Computed values

r2SCAN+rVV10 gives Cs4AgSnBi2 (Pma2) a unit cell volume (Z = 2) of 707.5 Å³ and a volume per atom of 44.22 Å³.

r2SCAN meta-GGA predicts that GdCu2NiO6 (P-1) has a unit cell volume of 129.5 Å³ and a number of atoms in the cell of 10.

HSEsol gives Ca6La5InGa18O6S36 (P1) a unit cell volume of 1525 Å³ and a number of atoms in the cell of 72.

BLYP predicts that Cs2In2(Te4O10)(TeO3)2 (P-1) has a unit cell volume of 533.0 Å³, a number of atoms in the cell of 26 and a volume per atom of 20.50 Å³.

HSE06 hybrid DFT predicts that Sr2ZrSnSi2O10 (P2_1/c) has a unit cell volume of 424.0 Å³ and a number of formula units Z of 2.

PET-OMat-S (machine-learned potential) gives Zr4MoC4 (I4/m) a unit cell volume (18 atoms) of 245.7 Å³.

SevenNet-0 (machine-learned potential) predicts that ZrGeO4 (Pmma) has a unit cell volume of 155.4 Å³, a number of atoms in the cell of 12 and a volume per atom of 12.95 Å³.

MACE-MPA-0 (machine-learned potential) predicts that ordered Sc0.5Al0.5N (P3m1) has a unit cell volume of 149.9 Å³, a number of atoms in the cell of 12 and a volume per atom of 12.49 Å³.